Computed values

With optB88-vdW, we obtain for K3AgCl4 (No. 65) a conventional cell volume of 441.3 Å³, a number of formula units Z of 2 and a volume per atom of 27.58 Å³.
Calculations on Co4Al3Si (No. 123) with r²SCAN yield a conventional cell volume of 88.72 Å³ and a number of atoms in the cell of 8.
With r²SCAN, we obtain for CrThSe3 (No. 62) a conventional cell volume of 476.8 Å³ and a number of formula units Z of 4.
With GGA-PBE, we obtain for HfZrTi2Ir4Si4 (No. 6) a conventional cell volume (12 atoms) of 184.9 Å³.
With PBE+D3, we obtain for 4H-SiC a conventional cell volume (Z = 4) of 82.85 Å³.
With PBEsol+D3, we obtain for chalcopyrite CuGaSe2 (No. 122) a conventional cell volume of 344.2 Å³ and a number of atoms in the cell of 16.
With r2SCAN+rVV10, we obtain for LiInHfTeSe6 (C2) a conventional cell volume of 504.0 Å³, a number of formula units Z of 2 and a volume per atom of 25.20 Å³.
With r²SCAN, we obtain for MoN2 (No. 194) a conventional cell volume of 56.94 Å³ and a number of atoms in the cell of 6.
With r²SCAN, we obtain for YRh3Ge2 (P6/mmm) a conventional cell volume (Z = 1) of 100.7 Å³.
Calculations on Ca4MgSi2N6 (No. 70) with r²SCAN yield a conventional cell volume of 1402 Å³ and a number of formula units Z of 8.
With r2SCAN+rVV10, we obtain for CuPt (No. 123) a conventional cell volume (2 atoms) of 26.78 Å³.
Calculations on Ti3AlC (Pm-3m) with WC yield a conventional cell volume of 71.56 Å³, a number of atoms in the cell of 5 and a volume per atom of 14.31 Å³.
With r²SCAN, we obtain for Sr2PtHfO6 (P21/c) a conventional cell volume of 259.0 Å³, a number of atoms in the cell of 20 and a volume per atom of 12.95 Å³.
Calculations on Ti2CN (P4/mmm) with GGA-PBEsol yield a conventional cell volume of 38.32 Å³, a number of atoms in the cell of 4 and a volume per atom of 9.581 Å³.
With r²SCAN, we obtain for Rb3Sc2AlF12 (P31) a conventional cell volume of 915.3 Å³ and a number of atoms in the cell of 54.
Calculations on Sr4Zn2SbP3 (Cm) with HSE yield a conventional cell volume of 537.8 Å³ and a number of atoms in the cell of 20.
Calculations on BaNiRhP2 (No. 119) with MACE-MPA-0 (machine-learned potential) yield a conventional cell volume of 196.6 Å³, a number of atoms in the cell of 10 and a volume per atom of 19.66 Å³.
With r²SCAN, we obtain for AgCd2AlTe4 (No. 25) a conventional cell volume of 265.8 Å³ and a number of formula units Z of 1.
With rev-vdW-DF2, we obtain for tungstenite (WS2) (No. 194) a conventional cell volume (6 atoms) of 108.2 Å³ and a volume per atom of 18.03 Å³.
With GGA-PBE, we obtain for PbFeO2F (No. 99) a conventional cell volume (Z = 1) of 74.20 Å³ and a volume per atom of 14.84 Å³.
With PET-OMAD-S (machine-learned potential), we obtain for chalcopyrite MgSiN2 (I-42d) a conventional cell volume of 170.3 Å³ and a number of formula units Z of 4.
With r2SCAN+rVV10, we obtain for Mg3Ag2 (No. 139) a conventional cell volume (10 atoms) of 186.1 Å³.
Calculations on La3Ag2Zn (No. 123) with r²SCAN yield a conventional cell volume (Z = 1) of 163.7 Å³.
With MACE-MPA-0 (machine-learned potential), we obtain for InAuSn (No. 139) a conventional cell volume (12 atoms) of 289.9 Å³.
Calculations on ordered BeBr1.5I0.5 (No. 8) with HSE06+D3 yield a conventional cell volume (12 atoms) of 375.0 Å³.
With r²SCAN, we obtain for InAl4As4Sb (No. 160) a conventional cell volume (hexagonal axes) of 756.7 Å³ and a number of formula units Z of 3.
Calculations on TaGe2 (No. 180) with HSE yield a conventional cell volume of 143.6 Å³, a number of atoms in the cell of 9 and a volume per atom of 15.96 Å³.
Calculations on CrRh5 (No. 65) with r²SCAN yield a conventional cell volume of 163.4 Å³ and a number of atoms in the cell of 12.
Calculations on FePd2Au2 (I4/mmm) with r²SCAN yield a conventional cell volume of 155.8 Å³ and a number of formula units Z of 2.
With OFR2, we obtain for HfZr2C3 (P-3m1) a conventional cell volume (Z = 1) of 76.74 Å³ and a volume per atom of 12.79 Å³.
With r²SCAN, we obtain for Zr5Zn (No. 12) a conventional cell volume of 257.3 Å³ and a number of formula units Z of 2.
With GGA-PBEsol, we obtain for cubic perovskite NaMgF3 a conventional cell volume (Z = 1) of 59.23 Å³.